Q: What does r2SCAN give for half-Heusler TaFeSb (at 300 K)?
A: The median heat-carrier MFP is 65 nm, the median group velocity of heat-carrying phonons is 2.8 km/s and the median relaxation time τ of the heat carriers is 23 ps.

Task: estimate the r²SCAN + spin-orbit coupling result for conduction-band electrons in half-Heusler ZrCoBi (remark: The undoped crystal's own electrons and holes change the coefficient by 10 μV/K or more up to 10¹⁹ per cm³ at 900 K, and the second set's often at heavier doping and lower temperature too. Those values hang on the gap, and on giving electrons and holes the same relaxation time. HSE06 gives these bands a gap of 1.24 eV).
Answer: Seebeck coefficient α for a doping density of 1e+18/cm³ at 900 K -361 μV/K, Seebeck coefficient α for a doping density of 1e+19/cm³ at 900 K -589 μV/K, Seebeck coefficient α for a doping density of 1e+20/cm³ at 900 K -404 μV/K and Seebeck coefficient α for a doping density of 1e+21/cm³ at 900 K -210 μV/K

Task: estimate the r²SCAN + spin-orbit coupling result for Mg₂Co₅PtB₂ (P4/mbm).
Answer: orbital moment per Pt atom (M ∥ c) 0.119 Bohr magnetons

Task: estimate the r2SCAN result for ZnNi₂In (P6₃/mmc).
Answer: ρ_calc 8.779 g/cm3, mean distance to the closest neighbouring atom 2.485 Å, lattice parameter a 4.085 Å, c lattice constant 7.792 Å and average nearest-neighbor distance at the 6-coordinate Zn site 2.447 Å

Q: What does r2SCAN give for TaSn₂ (Fddd)?
A: The ω_max is 208 1/cm, the average phonon wavenumber is 118 1/cm, the Debye temperature from the mean phonon frequency is 226 K, the width of the largest phonon bandgap is 0 1/cm, the vibrational energy at 0 K is 21.9 meV per atom and the c_V(298 K) is 0.173 J/(g K).

Task: estimate the r2SCAN result for LaYCu₂ (Amm2).
Answer: per-atom electron population of the occupied La(5d) states 2.5, centroid of the occupied La 5d PDOS (E_F = 0) -1.87 eV, per-atom electron population of the occupied La(4f) states 0.2, centroid of the occupied La 4f PDOS (E_F = 0) -1.56 eV, per-atom electron population of the occupied Y(4d) states 2.0 and centroid of the occupied Y 4d PDOS (E_F = 0) -1.72 eV

Q: What does r2SCAN give for the (331) surface of NiAl2 (Fm-3m) (no spin)?
A: The vacuum work function is 4.45 eV.

Task: estimate the r2SCAN result for Mn₂IrAl (Cmcm).
Answer: ρ_calc 9.81 g/cm3, energy above the lowest-energy combination of other phases -12 meV per atom, cohesive energy E_c 4.86 eV per atom and N(E_F) 0.42 per eV per atom

Q: What does r2SCAN give for GdSiO (R3̄m)?
A: The V_zz(O) is -0.55 ×10²¹ V/m², the η_Q(O) is 0.04, the O quadrupolar coupling magnitude is 0.338 MHz and the highest-frequency O NQR line is 0.101 MHz.

Q: What does r²SCAN with HSE06 band edges give for an In-on-Cu antisite defect in Cu₂InAlS₄ (I4̄) (site 2c at 0 0.5 0.25)?
A: The number of unpaired electrons per defect of charge +2 is 0.00, the number of unpaired electrons per defect of charge +1 is 1 and the number of unpaired electrons per defect of charge 0 is 0.00.

Task: estimate the PBEsol + spin-orbit coupling result for CaRhSn₂ (Cmcm).
Answer: phonon energy at 50% accumulation of the 77 K electrical resistivity 12 meV

Q: What does r2SCAN give for Ca2MgRuO6 (C2/m)?
A: The formation energy is -2.35 eV per atom.